DFT results

compound & space group & functional & remark & result \\
\hline
Li2MnSe2 & R-3m, #166 & r²SCAN+rVV10 & - & unit-cell volume (hexagonal axes, Z = 6) 603.3 Å³ \\
B3AsPSb & Cm, #8 & DFT (PBEsol) & - & unit-cell volume (12 atoms) 169.2 Å³ \\
ZrTi3C2F4 & Pm, #6 & r²SCAN+rVV10 & - & unit-cell volume 115.9 Å³; number of atoms in the cell 10 \\
HfSeH2 & Pmn21, #31 & r2SCAN meta-GGA & - & unit-cell volume 95.77 Å³; number of atoms in the cell 8 \\
Ag3TaSSe3 & R3m, #160 & r²SCAN+D3(BJ)-ATM+SOC & - & unit-cell volume (hexagonal axes) 689.4 Å³; number of formula units Z 3 \\
Rb2CrBr4 & Cmce, #64 & r²SCAN+rVV10 & - & unit-cell volume (Z = 4) 926.5 Å³ \\
SrPb2TeO6 & Fm-3m, #225 & SevenNet-l3i5 (machine-learned potential) & - & unit-cell volume (40 atoms) 635.3 Å³; volume per atom 15.88 Å³ \\
TiTe4 & P4/mcc, #124 & PET-OMAD-S (machine-learned potential) & - & unit-cell volume 284.4 Å³; number of atoms in the cell 10; volume per atom 28.44 Å³ \\
SrLaAu2P2 & P-3m1 & HSE06 hybrid DFT & - & unit-cell volume (Z = 1) 136.5 Å³ \\
In3PAs2 & Immm, #71 & MACE-MPA-0 (machine-learned potential) & - & unit-cell volume (12 atoms) 271.0 Å³ \\
cubic CsPbCl3 & Pm-3m & r²SCAN+rVV10 & - & unit-cell volume 178.2 Å³; number of formula units Z 1 \\
CaPtP & P213, #198 & DFT (PBEsol) & - & unit-cell volume (12 atoms) 236.7 Å³ \\
CaAl2C2 & P-3m1, #164 & PET-MAD-S 1.6 (machine-learned potential) & - & unit-cell volume (5 atoms) 65.49 Å³; volume per atom 13.10 Å³ \\
CdAlB4 & Immm & SevenNet-l3i5 (machine-learned potential) & - & unit-cell volume (Z = 2) 123.5 Å³; volume per atom 10.29 Å³ \\
Ti8Ta4Sn5C8 & P-6m2, #187 & r2SCAN meta-GGA & - & unit-cell volume (25 atoms) 350.5 Å³ \\
Sc2RuAl3 & P63/mmc, #194 & r2SCAN meta-GGA & - & unit-cell volume 206.0 Å³; number of formula units Z 2; volume per atom 17.17 Å³ \\
Y5CuPb3 & P63/mcm, #193 & DFT (PBE) & - & unit-cell volume (Z = 2) 492.5 Å³ \\
SrCaTiO4 & Pbcm, #57 & r2SCAN meta-GGA & - & unit-cell volume 363.7 Å³; number of formula units Z 4; volume per atom 12.99 Å³ \\
Re3B & Cmcm, #63 & r2SCAN meta-GGA & - & unit-cell volume 197.0 Å³; number of atoms in the cell 16 \\
VSiO2 & R-3m, #166 & r2SCAN meta-GGA & - & unit-cell volume (hexagonal axes) 115.7 Å³; number of atoms in the cell 12; volume per atom 9.645 Å³ \\
Mn2Rh3Ge & Immm, #71 & r²SCAN+rVV10 & - & unit-cell volume (Z = 4) 327.6 Å³ \\
NdNi9Sn4 & I4/mcm, #140 & DFT (PBE) & - & unit-cell volume 856.8 Å³; number of formula units Z 4 \\
NiPd5C2 & C2 & MACE-MPA-0 (machine-learned potential) & - & unit-cell volume 207.7 Å³; number of formula units Z 2; volume per atom 12.98 Å³ \\
LuSF & P4/nmm & r2SCAN meta-GGA & - & unit-cell volume 91.89 Å³; number of formula units Z 2; volume per atom 15.32 Å³ \\
CaVN2 & R-3m, #166 & DFT (PBEsol) & - & unit-cell volume (hexagonal axes) 126.5 Å³; number of formula units Z 3 \\
T2-MgAl2C2 & P-3m1 & PET-OMat-S (machine-learned potential) & - & unit-cell volume (5 atoms) 57.71 Å³; volume per atom 11.54 Å³ \\
CsAlBiH & P3m1, #156 & DFT (PBEsol) & - & unit-cell volume 117.5 Å³; number of atoms in the cell 4 \\
ScPdNiGa & F-43m, #216 & DFT-LDA & - & unit-cell volume (16 atoms) 224.6 Å³; volume per atom 14.04 Å³ \\
PdPtGeSi & Pm, #6 & DFT (PBEsol) & - & unit-cell volume (Z = 2) 123.3 Å³; volume per atom 15.41 Å³ \\
Ba3Mo2O9 & R-3m, #166 & PET-OMat-S (machine-learned potential) & - & unit-cell volume (hexagonal axes, Z = 3) 616.9 Å³ \\
NaHTe & P4/nmm, #129 & BEEF-vdW & doubtful: it relaxed to a cell whose proportions differ from the given one's by over 8% & unit-cell volume 182.8 Å³; number of formula units Z 2 \\
Hf2CAs & P63/mmc & SevenNet-l3i5 (machine-learned potential) & - & unit-cell volume 127.1 Å³; number of atoms in the cell 8 \\